Calculated properties

According to r2SCAN+rVV10, C<sub>36</sub>H<sub>44</sub> (P-1, triclinic) has a C 2p orbital occupancy per atom of 3.1, a normalized first moment of the occupied C 2p projected density of states about the VBM of -5.40 eV, a H 1s orbital occupancy per atom of 0.7 and a normalized first moment of the occupied H 1s projected density of states about the VBM of -5.46 eV.

At the r2SCAN+U level, Ba<sub>4</sub>Mn<sub>2</sub>O<sub>7</sub> (Cmce, orthorhombic) shows an energy offset ΔE to the next same-spin valence band of 0.21 eV.

At the r²SCAN level, MgRh<sub>4</sub>Zn<sub>2</sub>Sn (R-3m, rhombohedral) shows a Bader partial charge averaged over Mg sites of 1.61 e, a Bader partial charge averaged over Rh sites of -0.80 e, a Bader partial charge averaged over Zn sites of 0.39 e and a Bader partial charge averaged over Sn sites of 0.81 e.

According to r²SCAN, CrNi<sub>12</sub>Pt<sub>3</sub> (P4/mmm, tetragonal) has a Cr-projected spin moment magnitude from a calculation with spin-orbit coupling of 2.79 Bohr magnetons, a Pt-projected spin moment magnitude from a calculation with spin-orbit coupling of 0.35 Bohr magnetons and a total spin magnetic moment with spin-orbit coupling of 9.22 μB per formula unit.

At the HSE06+BSE level, SrBO<sub>3</sub> (P1, triclinic) shows a binding energy of the first direct exciton of 3.567 eV.

At the r²SCAN level, HfNb<sub>3</sub>O<sub>6</sub> (R-3, rhombohedral) (at T = 600 K) shows an a-axis lattice thermal conductivity of a single 100 nm grain of 3.4 W/m-K, a κ<sub>L</sub> ∥ b (within one 100 nm grain) of 3.4 W/m-K and a κ<sub>L</sub> ∥ c (within one 100 nm grain) of 3.7 W/m-K.

According to r2SCAN+rVV10, Bi<sub>2</sub>SeS<sub>2</sub> (Immm, orthorhombic) has a calculated logarithmic volume derivative of the minimum direct bandgap of 3.79 eV and a B of 35.7 GPa.

At the r²SCAN level, Mn7C3 (Pnma) shows a mass density of 6.83 g/cm3, an energy relative to the most stable decomposition products of 86 meV/atom, an atomization energy per atom of 4.54 eV/atom and an electronic DOS g(E<sub>F</sub>) of 0.51 per eV per atom. When it is measured, the density is 7.356 g/cm³ (X-ray).

At the r²SCAN level, PdCuAu<sub>2</sub> (P4/mmm, tetragonal) shows a plasma frequency ω<sub>p</sub> of 6.71 eV, a v<sub>F</sub>,rms of 10.1 ×10⁵ m/s, a ρλ of 11.4 ×10⁻¹⁶ Ω m², a smallest principal plasma frequency of 6.54 eV, a maximum plasma frequency of 7.04 eV and a figure of merit ρλ along the optimal transport axis of 11.1 ×10⁻¹⁶ Ω m².

According to r²SCAN, Y<sub>2</sub>CuGe<sub>3</sub> (Fmmm, orthorhombic) has a minimum Cu–Ge interatomic distance of 2.28 Å and a minimum Y–Ge interatomic distance of 3.10 Å.

At the r²SCAN level, NaSbSe<sub>2</sub> (Fd-3m, cubic) shows an incompressibility of 42 GPa.

At the r2SCAN with HSE06's shift level, amorphous Al–Zn–Ca–O (27.6 at.% Al, 12.5 at.% Zn, 3 at.% Ca and 56.9 at.% O) (remark: a learned potential made the glass) shows a calculated optical band gap (Tauc) of 3.976 eV and a RI at 633 nm of 1.745.